DFT results

We ran r²SCAN+rVV10 on the hafnium niobium oxide HfNb2O7 in C2/c, monoclinic and found that its volume of the conventional unit cell (Z = 4) is 485.2 Å³. When the yttrium vanadium oxide YVO3 in Pnma, orthorhombic is calculated with PBE0, the cell volume (Z = 4) is 223.8 Å³. When the Hf-Fe-Cu compound Hf3Fe2Cu in P4/mmm, tetragonal is calculated with r²SCAN, the unit cell volume (6 atoms) is 94.32 Å³ and the volume per atom is 15.72 Å³. We ran r²SCAN on the Rh-Ga-Sn compound Rh4Ga3Sn in I4/mmm, tetragonal and found that its volume of the conventional unit cell is 230.6 Å³ and its number of formula units Z is 2. When Ga2HfCl4F2 in C2/m, monoclinic is calculated with r²SCAN+rVV10, the cell volume V (18 atoms) is 412.2 Å³ and the volume per atom is 22.90 Å³. When the Ru-Pd-Ga-Al compound RuPdGaAl in F-43m, cubic is calculated with DFT-LDA, the volume of the unit cell is 213.4 Å³ and the number of formula units Z is 4. When diamond cubic Si in Fd-3m, cubic is calculated with r²SCAN, the volume of the unit cell (8 atoms) is 161.8 Å³. When the beryllium zinc selenide BeZnSe2 in Pmc21, orthorhombic is calculated with r²SCAN+SOC, the unit cell volume is 158.8 Å³ and the number of atoms in the cell is 8. We ran r²SCAN on the Th-Fe-Al compound ThFeAl in P-62m, hexagonal and found that its volume of the conventional unit cell (9 atoms) is 179.6 Å³. We ran r²SCAN+rVV10 on Y5Te7 in C2/m and found that its volume of the conventional unit cell is 764.4 Å³ and its number of atoms in the cell is 24. We ran r²SCAN+rVV10 on the niobium silicide Nb2Si in I4/mcm, tetragonal and found that its unit cell volume (Z = 4) is 194.4 Å³. When LiSc4Ni3 in I4/mmm is calculated with r²SCAN, the volume of the conventional unit cell is 260.3 Å³ and the number of atoms in the cell is 16. We ran MACE-MPA-0 (machine-learned potential) on the palladium hafnium silicide Pd4HfSi in Pmmn, orthorhombic and found that its volume of the conventional unit cell (12 atoms) is 189.9 Å³. We ran r²SCAN on Ta5Ti2C6Si in R3m, rhombohedral and found that its cell volume V (hexagonal axes, Z = 3) is 492.5 Å³ and its volume per atom is 11.73 Å³. We ran r²SCAN on Co3NiAl2 in Cm (remark: doubtful) and found that its cell volume V (12 atoms) is 141.0 Å³. When the W-Co compound WCo3 in I4/mmm, tetragonal is calculated with MACE-MPA-0 (machine-learned potential), the conventional cell volume is 186.1 Å³ and the number of formula units Z is 4. We ran PET-MAD-S 1.6+D3(BJ) (machine-learned potential) on SnSSe in P-3m1, trigonal and found that its volume of the conventional unit cell (Z = 2) is 146.6 Å³. When the hafnium tin oxide HfSnO4 in Cmmm, orthorhombic is calculated with GGA-PBEsol, the cell volume V is 148.4 Å³ and the number of atoms in the cell is 12. When the Cu-Ni-Sn compound Cu3Ni3Sn2 in Fmmm, orthorhombic is calculated with GGA-PBEsol, the unit cell volume is 417.1 Å³ and the number of formula units Z is 4. We ran r²SCAN on rock-salt SnAs in Fm-3m and found that its unit cell volume is 189.8 Å³, its number of atoms in the cell is 8 and its volume per atom is 23.73 Å³. We ran MACE-MPA-0 (machine-learned potential) on the Ti-V-Nb-Cr compound TiV2Nb2Cr2 in C2/m, monoclinic and found that its unit cell volume (Z = 2) is 205.6 Å³. When Li2Ta2SeTe3 in P3m1, trigonal is calculated with HSE, the unit cell volume is 168.7 Å³, the number of formula units Z is 1 and the volume per atom is 21.09 Å³. When the samarium nickel boride SmNiB4 in I4/mmm, tetragonal is calculated with r²SCAN, the unit-cell volume is 494.4 Å³, the number of atoms in the cell is 48 and the volume per atom is 10.30 Å³. We ran r²SCAN on the Ti-Mo compound Ti3Mo in Immm, orthorhombic and found that its unit cell volume is 133.0 Å³ and its number of formula units Z is 2. We ran PET-OMat-S (machine-learned potential) on the Ca-Mn-Sn compound CaMn2Sn2 in I4/mmm, tetragonal (remark: not the ground state; doubtful: it relaxed to a cell whose proportions differ from the given one's by over 8%) and found that its unit cell volume (Z = 2) is 233.3 Å³ and its volume per atom is 23.33 Å³. We ran vdW-DF2 on epsilon-FeSi and found that its volume of the unit cell (8 atoms) is 93.52 Å³ and its volume per atom is 11.69 Å³. When Pd in Fm-3m, cubic is calculated with GGA-PBEsol, the cell volume V (4 atoms) is 58.06 Å³. We ran r²SCAN on the gold sodium telluride AuNaTe4 in P2/c, monoclinic and found that its unit cell volume (12 atoms) is 401.4 Å³. We ran r²SCAN on Dy2GaSi in P21/m and found that its unit cell volume (8 atoms) is 180.6 Å³. We ran HSE on the yttrium scandium nitride Y5ScN6 in C2/m, monoclinic and found that its volume of the conventional unit cell is 336.2 Å³ and its number of formula units Z is 2. We ran PET-OMAD-S (machine-learned potential) on MgIn7La4Pt2Li2 in P1, triclinic and found that its cell volume (Z = 1) is 371.7 Å³. When the Mg-Y-Ni-Bi compound MgYNi2Bi2 in P-3m1, trigonal is calculated with DFT-LDA, the cell volume V is 115.1 Å³ and the number of atoms in the cell is 6.